Calculated properties

crystal & space group & case & method & remark & result & measured \\
\hline
calcium iron scandium oxide CaFeScO$_4$ & Pnma & - & r2SCAN+U & - & D$_{calc}$ 3.64 g cm⁻³; formation energy ΔE$_{cp}$ relative to the most competing phases 25 meV atom⁻¹ & - \\
cesium gold oxide Cs$_3$AuO & P6$_3$/mmc & - & r2SCAN+rVV10 & - & D$_{calc}$ 5.71 g cm⁻³; formation energy ΔE$_{cp}$ relative to the most competing phases -16 meV atom⁻¹; cohesive energy per atom 2.67 eV atom⁻¹ & - \\
HgZn2 & Cmcm & - & r2SCAN+rVV10 & - & D$_{calc}$ 10.49 g cm⁻³; formation energy ΔE$_{cp}$ relative to the most competing phases 81 meV atom⁻¹; cohesive energy per atom 1.29 eV atom⁻¹; DOS(E$_F$) 0.20 per eV per atom & - \\
PtCu$_3$Al$_6$ intermetallic & P3m1 & - & r2SCAN & - & D$_{calc}$ 6.072 g cm⁻³; average nearest-neighbor distance 2.463 Å; unit cell dimension a 4.157 Å; c-axis lattice parameter 10.01 Å; mean bond length between the Pt site and its 11 nearest neighbours 2.641 Å & - \\
rubidium tantalum sulfide Rb$_3$TaS$_4$ & I$\bar{4}$3m & - & HSE06 & - & D$_{calc}$ 3.499 g cm⁻³; average nearest-neighbor distance 2.668 Å; unit cell dimension a 8.127 Å; average distance from the S site to the atoms in its nearest-neighbour shell 2.279 Å & - \\
CsNa2TlSiO4 & Ima2 & - & r2SCAN+rVV10 & - & D$_{calc}$ 5.24 g cm⁻³; cohesive energy per atom 4.49 eV atom⁻¹ & - \\
Ni4RuTa3Te4 & P2/m & - & r2SCAN+rVV10 & - & D$_{calc}$ 10.06 g cm⁻³; cohesive energy per atom 5.47 eV atom⁻¹; DOS(E$_F$) 0.417 per eV per atom & - \\
Ca1 F1 Ir1 O3 & Pnn2 & - & r2SCAN & - & D$_{calc}$ 7.04 g cm⁻³; formation energy ΔE$_{cp}$ relative to the most competing phases 49 meV atom⁻¹; cohesive energy per atom 5.18 eV atom⁻¹; DOS(E$_F$) 0.23 per eV per atom & - \\
VCu2Zn & I4/mmm & - & r2SCAN & - & D$_{calc}$ 8.01 g cm⁻³; formation energy ΔE$_{cp}$ relative to the most competing phases 12 meV atom⁻¹; DOS(E$_F$) 0.46 per eV per atom & - \\
B2 O3 Ti5 & Cmmm & - & r2SCAN & - & D$_{calc}$ 5.11 g cm⁻³; formation energy ΔE$_{cp}$ relative to the most competing phases 100 meV atom⁻¹; cohesive energy per atom 6.38 eV atom⁻¹; DOS(E$_F$) 0.51 per eV per atom & - \\
Cl1 Cr1 S1 & Pmmn & - & r2SCAN+rVV10 & - & D$_{calc}$ 3.32 g cm⁻³; formation energy ΔE$_{cp}$ relative to the most competing phases 0 meV atom⁻¹; cohesive energy per atom 4.01 eV atom⁻¹ & - \\
Y2HfMo2Ge4 & P21/c & - & r2SCAN & - & D$_{calc}$ 8.38 g cm⁻³; formation energy ΔE$_{cp}$ relative to the most competing phases 2 meV atom⁻¹; cohesive energy per atom 5.28 eV atom⁻¹; DOS(E$_F$) 0.22 per eV per atom & - \\
Zr2CuSb3 & P-4m2 & - & r2SCAN & - & D$_{calc}$ 7.63 g cm⁻³; formation energy ΔE$_{cp}$ relative to the most competing phases 65 meV atom⁻¹; cohesive energy per atom 4.35 eV atom⁻¹; DOS(E$_F$) 0.45 per eV per atom & - \\
palladium hafnium oxide Pd$_2$HfO$_6$ & Pbcn & - & r2SCAN & - & D$_{calc}$ 8.13 g cm⁻³; formation energy ΔE$_{cp}$ relative to the most competing phases 59 meV atom⁻¹; cohesive energy per atom 5.02 eV atom⁻¹ & - \\
magnesium silicide Mg$_5$Si$_3$ & P6$_3$/mcm & - & r2SCAN & - & D$_{calc}$ 2.21 g cm⁻³; formation energy ΔE$_{cp}$ relative to the most competing phases 175 meV atom⁻¹; cohesive energy per atom 2.84 eV atom⁻¹; DOS(E$_F$) 0.27 per eV per atom & - \\
ordered Mg$_{0.8}$Zn$_{0.2}$Se & R3m & - & r2SCAN & - & D$_{calc}$ 3.63 g cm⁻³; formation energy ΔE$_{cp}$ relative to the most competing phases 13 meV atom⁻¹; cohesive energy per atom 3.43 eV atom⁻¹ & - \\
Cr3FeAs4 & Pm & no spin & r2SCAN & - & D$_{calc}$ 7.72 g cm⁻³; cohesive energy per atom 3.29 eV atom⁻¹; DOS(E$_F$) 1.234 per eV per atom & - \\
O2 Sm2 Te1 & I4/mmm & - & r2SCAN+rVV10 & - & D$_{calc}$ 7.59 g cm⁻³; formation energy ΔE$_{cp}$ relative to the most competing phases -171 meV atom⁻¹ & - \\
Mn3 S1 Te2 & Imm2 & - & r2SCAN & not the ground state & D$_{calc}$ 4.357 g cm⁻³; average nearest-neighbor distance 2.553 Å; unit cell dimension a 4.331 Å; length of lattice vector b 13.05 Å; c-axis lattice parameter 6.098 Å; mean bond length between the Mn site and its 4 nearest neighbours 2.660 Å & - \\
Cs1 Ge2 I6 & Fm$\bar{3}$m & - & r2SCAN & - & D$_{calc}$ 4.39 g cm⁻³; formation energy ΔE$_{cp}$ relative to the most competing phases 148 meV atom⁻¹; cohesive energy per atom 2.30 eV atom⁻¹; DOS(E$_F$) 0.63 per eV per atom & - \\
nickel telluride Ni$_2$Te & P6$_3$/mmc & - & r2SCAN & - & D$_{calc}$ 8.740 g cm⁻³; average nearest-neighbor distance 2.498 Å; unit cell dimension a 3.762 Å; c-axis lattice parameter 7.595 Å; mean bond length between the Ni site and its 7 nearest neighbours 2.519 Å & - \\
amorphous Co80Nb20 & - & - & r2SCAN & a learned potential made the glass & material density 8.91 g cm⁻³ & - \\
PaRhSn intermetallic & P$\bar{6}$2m & - & r2SCAN & - & D$_{calc}$ 11.76 g cm⁻³; formation energy ΔE$_{cp}$ relative to the most competing phases -5 meV atom⁻¹; cohesive energy per atom 5.75 eV atom⁻¹; DOS(E$_F$) 0.94 per eV per atom & - \\
Mg2 S1 Se2 Zn1 & Cmc2$_1$ & - & r2SCAN & - & D$_{calc}$ 3.53 g cm⁻³; formation energy ΔE$_{cp}$ relative to the most competing phases 30 meV atom⁻¹; cohesive energy per atom 3.45 eV atom⁻¹ & - \\
cesium ruthenium oxide Cs$_2$RuO$_4$ & Pnma & - & r2SCAN+rVV10 & - & D$_{calc}$ 4.69 g cm⁻³; formation energy ΔE$_{cp}$ relative to the most competing phases -51 meV atom⁻¹; cohesive energy per atom 4.34 eV atom⁻¹ & - \\
Ce2O2S & P-3m1 & - & r2SCAN+rVV10 & - & D$_{calc}$ 6.08 g cm⁻³; formation energy ΔE$_{cp}$ relative to the most competing phases -109 meV atom⁻¹; cohesive energy per atom 6.89 eV atom⁻¹ & density = 5990 kg/m³ \\
aluminum zinc tin oxide glass (Al$_{0.39}$Zn$_{0.34}$Sn$_{0.27}$O$_{1.465}$) & - & - & r2SCAN+rVV10 & a learned potential made the glass & material density 5.125 g cm⁻³; elastic modulus 129.287 GPa; mean coordination of the cations 4.878; mean bond length 1.953 Å; formation energy -2.275 eV atom⁻¹ & - \\
Ta-Y-O glass (cation ratio Ta:Y = 77:23) & - & - & r2SCAN+rVV10 & a learned potential made the glass & material density 7.46 g cm⁻³ & - \\
Cu4Co3RhO8 & R-3m & - & r2SCAN+U & - & D$_{calc}$ 6.66 g cm⁻³; formation energy ΔE$_{cp}$ relative to the most competing phases 12 meV atom⁻¹ & - \\
K5Li2Te2 & P4/nmm & - & r2SCAN & - & D$_{calc}$ 1.90 g cm⁻³; formation energy ΔE$_{cp}$ relative to the most competing phases 16 meV atom⁻¹; cohesive energy per atom 2.16 eV atom⁻¹; DOS(E$_F$) 0.28 per eV per atom & - \\
Y$_3$Cu$_6$Sn$_5$ intermetallic & Immm & - & r2SCAN & - & D$_{calc}$ 7.64 g cm⁻³; formation energy ΔE$_{cp}$ relative to the most competing phases 20 meV atom⁻¹; cohesive energy per atom 4.13 eV atom⁻¹; DOS(E$_F$) 0.26 per eV per atom & - \\
V2CuSn & P-1 & - & r2SCAN & - & D$_{calc}$ 7.67 g cm⁻³; formation energy ΔE$_{cp}$ relative to the most competing phases 61 meV atom⁻¹; cohesive energy per atom 4.19 eV atom⁻¹; DOS(E$_F$) 0.18 per eV per atom & - \\